Computed values

Calculations on CaSrZr2O6 (P4/mmm) with MACE-MPA-0+D3(BJ) (machine-learned potential) yield a volume of the conventional unit cell of 143.6 Å³ and a number of atoms in the cell of 10. With vdW-DF2, we obtain for hexagonal GaInO₃ a volume of the conventional unit cell of 126.1 Å³ and a number of atoms in the cell of 10. With rVV10, we obtain for Nb₃SBr₇ (No. 156) a volume of the conventional unit cell (11 atoms) of 283.3 Å³. Calculations on scheelite-type VLuO₄ with r2SCAN meta-GGA yield a volume of the conventional unit cell of 273.0 Å³ and a number of atoms in the cell of 24. With r2SCAN meta-GGA, we obtain for LiV4Co2B12 (Immm) a volume of the conventional unit cell of 293.7 Å³ and a number of atoms in the cell of 38. With HSE06 hybrid DFT, we obtain for NbAgLu₂O₆ (No. 58) a volume of the conventional unit cell (Z = 2) of 270.0 Å³. Calculations on Mg4HfZrFe2Rh8 (I4/mmm) with DFT (PBEsol) yield a volume of the conventional unit cell (32 atoms) of 472.0 Å³. With r2SCAN meta-GGA, we obtain for Na3CeNp2S6 (C2/m) a volume of the conventional unit cell of 584.6 Å³, a number of atoms in the cell of 24 and a volume per atom of 24.36 Å³. With SCAN, we obtain for beta-NaFeO2-type ZnGeN₂ a volume of the conventional unit cell of 181.3 Å³ and a number of atoms in the cell of 16. With r2SCAN meta-GGA, we obtain for GaCsOF₂ (No. 57) a volume of the conventional unit cell (Z = 4) of 387.4 Å³. Calculations on SnTiO₄ (No. 65) with SevenNet-0 (machine-learned potential) yield a volume of the conventional unit cell (12 atoms) of 139.9 Å³. Calculations on WRbCs₂Cl₆ (No. 225) with DFT (PBEsol) yield a volume of the conventional unit cell (Z = 4) of 1267 Å³. With r2SCAN+rVV10, we obtain for B3 BeSe a volume of the conventional unit cell (8 atoms) of 136.4 Å³. With r2SCAN+SOC, we obtain for CuSrTeF (No. 129) a volume of the conventional unit cell of 165.5 Å³, a number of atoms in the cell of 8 and a volume per atom of 20.68 Å³. With DFT-LDA, we obtain for Au₅HCl₄ (No. 139) (remark: doubtful: it relaxed to a cell whose proportions differ from the given one's by over 8%) a volume of the conventional unit cell (20 atoms) of 415.7 Å³ and a volume per atom of 20.78 Å³. With r2SCAN meta-GGA, we obtain for HfSmF₇ (No. 4) a volume of the conventional unit cell of 289.1 Å³ and a number of formula units Z of 2.